Calculated properties

## KTlI2 (space group R-3m)
DFT (PBEsol) results
unit cell volume (hexagonal axes): 506.2 Å³
number of formula units Z: 3
volume per atom: 42.18 Å³

## K₄NaCl₅ (space group R-3m)
DFT (PBE) results
unit-cell volume (hexagonal axes): 913.2 Å³
number of formula units Z: 3

## MnNiAl (space group P6₃/mmc)
DFT (PBE) results
volume of the unit cell: 76.05 Å³
number of formula units Z: 2
volume per atom: 12.67 Å³

## Ta₂AuN (space group P-6m2)
r2SCAN meta-GGA results
unit cell volume: 56.80 Å³
number of atoms in the cell: 4
volume per atom: 14.20 Å³

## B2 PdCu (space group Pm-3m)
r2SCAN meta-GGA results
volume of the conventional unit cell (Z = 1): 26.46 Å³

## LaPtGe₂As (space group I4mm)
OFR2 results
cell volume V (10 atoms): 201.4 Å³

## LiCuS (space group Cmcm)
HSE12s results
unit-cell volume (12 atoms): 178.3 Å³

## zirconium monosilicide (ZrSi) (space group Cmcm)
r2SCAN meta-GGA results
unit cell volume: 301.8 Å³
number of formula units Z: 8

## Rb₂AgScCl₆ (space group Fm-3m)
r2SCAN+rVV10 results
cell volume (40 atoms): 1085 Å³
volume per atom: 27.13 Å³

## gold (Au) (space group R-3m)
EAM (force field) results
volume of the unit cell (hexagonal axes, 9 atoms): 151.6 Å³
volume per atom: 16.84 Å³

## B2 LaIn
r2SCAN meta-GGA results
unit-cell volume: 61.94 Å³
number of atoms in the cell: 2

## ordered Hf₀.₂Ti₀.₈N (space group Immm)
GFN1-xTB (tight binding) results
volume of the conventional unit cell (20 atoms): 186.9 Å³
volume per atom: 9.346 Å³

## NbCoB (space group P-62m)
r2SCAN meta-GGA results
unit-cell volume: 98.91 Å³
number of formula units Z: 3

## MgAu₅As (space group P4/mmm)
vdW-DF-C09 results
volume of the unit cell: 129.7 Å³
number of atoms in the cell: 7

## anatase hafnia (space group I4₁/amd)
PET-MAD-S 1.6 (machine-learned potential) results
unit-cell volume: 168.6 Å³
number of atoms in the cell: 12
volume per atom: 14.05 Å³

## Hf3ZrTi2Au3Cu3 (space group Cmm2)
SevenNet-0 (machine-learned potential) results
cell volume V: 415.9 Å³
number of atoms in the cell: 24

## titanium trisulfide (TiS₃) (space group Cmcm)
r2SCAN+D3(BJ) results
conventional cell volume: 298.9 Å³
number of formula units Z: 4

## AlTa (space group P3m1)
r2SCAN meta-GGA results
volume of the conventional unit cell: 103.4 Å³
number of formula units Z: 3

## TaNbTi (space group Imma)
MACE-MPA-0 (machine-learned potential) results
unit cell volume (12 atoms): 215.5 Å³
volume per atom: 17.96 Å³

## SrO2 (space group Pna21)
r2SCAN meta-GGA results
conventional cell volume: 176.6 Å³
number of formula units Z: 4

## HfZrMo₂S₄Se₄ (space group C2/m)
rev-vdW-DF2 results
volume of the unit cell: 498.3 Å³
number of atoms in the cell: 24
volume per atom: 20.76 Å³

## NiPt₅Ga₂ (space group Pbam)
r2SCAN meta-GGA results
unit cell volume: 230.4 Å³
number of atoms in the cell: 16

## Mg₁₇InAl₁₁ (space group Cm)
r2SCAN meta-GGA results
conventional cell volume: 1160 Å³
number of formula units Z: 2

## Cr4Zn2CAs (space group P-3m1)
PET-OMat-S (machine-learned potential) results
unit-cell volume (8 atoms): 98.40 Å³
volume per atom: 12.30 Å³